Task: estimate the DFT-r2SCAN result for NiPdAuIn (space group Pmmm, #47).
Answer: Vzz at the Ni nucleus -3.05 ×10²¹ V/m², EFG asymmetry (Ni) 0.16, magnitude of the Ni quadrupole coupling constant 11.9 MHz, highest Ni NQR frequency 6.00 MHz, Vzz at the Pd nucleus -7.00 ×10²¹ V/m² and EFG asymmetry (Pd) 0.05

Q: What does r²SCAN+rVV10 with HSE06 band edges give for a Mg_Al center in CuAlBr4 (space group P-42c, #112) (remark: further charges may be stable)?
A: The ε(0/-1) − Ev is 1.10 eV and the Ec − ε(0/-1) is 2.89 eV.

Task: estimate the DFT-r2SCAN result for an Ir2As(100) slab (space group Fm-3m, #225).
Answer: workfunction 5.07 eV

Task: estimate the r²SCAN with HSE06 band edges result for a F_O center in rhombohedral Ba2BiSbO6.
Answer: no-phonon line energy for hole trapping by the defect in charge state -1 2.01 eV, relaxation energy E_rel (hole capture, initial charge -1) 1.11 eV, mean phonon energy Eph for capture of a hole by the -1 charge state 47 meV and lower bound on the electron–phonon coupling strength (Huang–Rhys S) for hole capture at defect charge -1 23.7

Task: estimate the DFT-PBEsol result for RbLaSnBr6 (space group P312, #149) (-1% isotropic strain within the (11-20) plane) (remark: without LO-TO splitting).
Answer: highest phonon wavenumber at q = 0 (without LO–TO splitting) 166 cm^-1

Q: What does r²SCAN+SOC give for LiEuBi (space group P63/mmc, #194)?
A: The DOS within ~0.2 eV of EF is 1.381 states/eV per atom, the maximum local spin moment is 6.551 Bohr magnetons and the magnitude of the largest atomic orbital magnetic moment is 0.222 Bohr magnetons.

Q: What does DFT-r2SCAN give for Cu16Zn7FeSn8S32 (space group I-4)?
A: The calculated density is 4.59 g cm⁻³, the ΔE vs. competing phases is 5 meV per atom and the cohesive energy is 3.65 eV atom⁻¹.

Task: estimate the DFT-HSE06 result for a shandite-type Co3InSnS2(0001) slab (terminated by a half layer of In over S, from the bulk band edges).
Answer: valence band maximum below the vacuum level 4.69 eV

Q: What does SCAN give for blue bronze K3Mo10O30?
A: The heat of formation is -2.17 eV atom⁻¹.

Q: What does r²SCAN+U give for LuTiO3 (space group Cc, #9)?
A: The me* is 3.30 m0.

Q: What does r²SCAN+U give for Sr4Sn3VO12 (space group Fmmm, #69)?
A: The O 2p electron count per atom (filled states) is 5.2 and the occupied O 2p band centre relative to the VBM is -3.42 eV.

Q: What does r²SCAN+U shifted to the HSE06 gap give for V3(PO4)2 (space group P21/c, #14)?
A: The RI at 589 nm (59° from the c axis) is 1.71, the refractive index at 589 nm for light polarized at 24° to a is 1.75 and the real part of the refractive index for E ∥ b at 589 nm is 1.75.

Task: estimate the r²SCAN+U result for BaLa2Cr2O7 (space group I4/mmm).
Answer: average on-site IFC (Ba) 128 N/m, average on-site IFC (La) 198 N/m, average on-site IFC (Cr) 343 N/m and average on-site IFC (O) 165 N/m

Q: What does DFT-r2SCAN give for Na2Pa2O5Cl2 (space group I4/mmm, #139)?
A: The electron effective mass in the ab plane is 6.4 m0.

Q: What does DFT-r2SCAN give for Mg2Pd6BP (space group P-1, #2)?
A: The Vzz at the Mg nucleus is -1.21 ×10²¹ V/m², the EFG asymmetry (Mg) is 0.31, the magnitude of the Mg quadrupole coupling constant is 5.81 MHz, the highest Mg NQR frequency is 1.71 MHz, the Vzz at the B nucleus is 0.33 ×10²¹ V/m² and the EFG asymmetry (B) is 0.31.

Q: What does r²SCAN with HSE06 band edges give for a Vac_Sr center in Sr2CaWO6 (space group P21/c, #14) (growth conditions giving the lowest defect formation energy)?
A: The formation energy ΔEf with the Fermi level at the center of the bandgap is 1.65 eV.